DFT results

Crystal  Symmetry  Functional  Result
tetragonal AgAu2TaTe4  P-42c  HSE06  theoretical least direct gap 1.91 eV; theoretical band gap with spin-orbit coupling 1.56 eV
monoclinic WIr2Pt4  C2/m  r2SCAN  states at the Fermi level 0.75 per eV per atom
monoclinic Ba2SnF8  C2/m  r2SCAN  hole mass (along c) 1.0 m_e
hexagonal RbCa(CO3)F (rubidium calcium carbonate fluoride)  P-62m  r2SCAN  nearest neighbours (C–O) 1.28 Å; nearest neighbours (Ca–F) 2.22 Å; nearest neighbours (Rb–O) 3.01 Å
orthorhombic Ca23PdHf4O32  Cmmm  r2SCAN  bulk modulus 110 GPa
fcc cobalt(100) on a cubic barium oxide (100) substrate  -  r2SCAN+rVV10  shortest distance across 2.05 Å; interface dipole 2.86 eV
monoclinic TlMn2Se4  P2/m  r2SCAN+rVV10  field gradient Vzz (Tl) -10.5 ×10²¹ V/m²; field gradient's asymmetry (Tl) 0.14
trigonal SnNb6S8  P-3  r2SCAN  interband ε2 (3 eV) 11; interband ε2 (5 eV) 11
orthorhombic Mg4NiRh  Cmmm  LDA  lowest optical phonon at the zone centre (negative if imaginary) 133.4 cm⁻¹
tetragonal AlInP2(112) [zincblende (110)]/cubic silicon(110) heterostructure, lattice match 2  -  r2SCAN+rVV10 with HSE06 band edges  valence offset (film less substrate) -0.507 eV; conduction offset (film less substrate) 0.564 eV
MgIn2Te2Se2  C2  r2SCAN  energy of formation -0.77 eV per atom
cubic PtAlGe  F-43m  r2SCAN  states at the Fermi level 0.34 per eV per atom
monoclinic CdAl4Sb4S  Cm  HSE06  theoretical band gap 1.84 eV
orthorhombic LiCrCl4  Imma  r2SCAN+SOC  magnetic anisotropy constant 0.0027 MJ/m³; magnetic anisotropy energy 0.0022 meV per magnetic atom
tetragonal Pd5BiSe2  I4/mmm  r2SCAN  density 9.46 g/cm³; energy above competing phases 39 meV/atom; cohesive energy 3.76 eV/atom; states at Fermi level 0.45 per eV per atom
monoclinic Pa2MgSb2N2  C2/m  r2SCAN  theoretical least direct gap with spin-orbit coupling 0.14 eV